Calculated properties

Within r2SCAN+U, MnAuO3 in P2_1/m, no. 11 (evaluated at temperature T = 600 K) is found to have a lattice thermal conductivity (kL) of 11 W m⁻¹ K⁻¹, a κL (isotopically pure) of 11 W m⁻¹ K⁻¹, a lattice thermal conductivity κL for 100 nm grains of 7.5 W m⁻¹ K⁻¹, a thermal diffusivity α (lattice only) of 3.7 mm²/s, a volumetric specific heat at constant volume of 2.93 MJ/(m³ K) and a heat-capacity-weighted phonon–phonon linewidth in per cent of frequency of 2.0. SrLa2ZrO6 in R3, no. 146 (evaluated at temperature T = 300 K) was studied in r2SCAN meta-GGA, where its lattice contribution to the thermal conductivity parallel to a equals 5.1 W m⁻¹ K⁻¹, its phonon thermal conductivity along b equals 5.1 W m⁻¹ K⁻¹ and its κL,c equals 3.6 W m⁻¹ K⁻¹. Li2ZnGeS4 in Pc, no. 7 (evaluated at temperature T = 300 K) was studied in r2SCAN meta-GGA, where its lattice thermal conductivity (kL) equals 7.8 W m⁻¹ K⁻¹, its κL (isotopically pure) equals 8.0 W m⁻¹ K⁻¹, its lattice thermal conductivity κL for 100 nm grains equals 3.8 W m⁻¹ K⁻¹, its thermal diffusivity α (lattice only) equals 4.4 mm²/s, its volumetric specific heat at constant volume equals 1.79 MJ/(m³ K) and its heat-capacity-weighted phonon–phonon linewidth in per cent of frequency equals 1.3. K2LiMnO4 in C2/m, no. 12 (evaluated at temperature T = 300 K) was studied in r2SCAN+U, where its lattice contribution to the thermal conductivity parallel to a equals 1.6 W m⁻¹ K⁻¹, its phonon thermal conductivity along b equals 1.3 W m⁻¹ K⁻¹ and its κL,c equals 1.2 W m⁻¹ K⁻¹. Fe(TeO3)F in P2_1/c, no. 14 (evaluated at temperature T = 600 K) was studied in r2SCAN+U, where its lattice contribution to the thermal conductivity parallel to a equals 2.7 W m⁻¹ K⁻¹, its phonon thermal conductivity along b equals 2.2 W m⁻¹ K⁻¹ and its κL,c equals 2.8 W m⁻¹ K⁻¹. Within r2SCAN meta-GGA, NaNbSeS in P6_3mc, no. 186 (evaluated at temperature T = 300 K) is found to have a lattice thermal conductivity (kL) of 10 W m⁻¹ K⁻¹, a κL (isotopically pure) of 11 W m⁻¹ K⁻¹, a lattice thermal conductivity κL for 100 nm grains of 6.8 W m⁻¹ K⁻¹, a thermal diffusivity α (lattice only) of 5.2 mm²/s, a volumetric specific heat at constant volume of 1.97 MJ/(m³ K) and a heat-capacity-weighted phonon–phonon linewidth in per cent of frequency of 0.83. manganotapiolite (MnTa2O6) (evaluated at temperature T = 300 K) was studied in r2SCAN+U, where its lattice thermal conductivity (kL) equals 6.4 W m⁻¹ K⁻¹, its κL (isotopically pure) equals 6.4 W m⁻¹ K⁻¹, its lattice thermal conductivity κL for 100 nm grains equals 4.6 W m⁻¹ K⁻¹, its thermal diffusivity α (lattice only) equals 2.4 mm²/s, its volumetric specific heat at constant volume equals 2.69 MJ/(m³ K) and its heat-capacity-weighted phonon–phonon linewidth in per cent of frequency equals 3.1. Within r2SCAN meta-GGA, ordered Mg0.8Cd0.2S in I-4m2, no. 119 (evaluated at temperature T = 300 K) is found to have a lattice contribution to the thermal conductivity parallel to a of 15 W m⁻¹ K⁻¹, a phonon thermal conductivity along b of 15 W m⁻¹ K⁻¹ and a κL,c of 6.0 W m⁻¹ K⁻¹.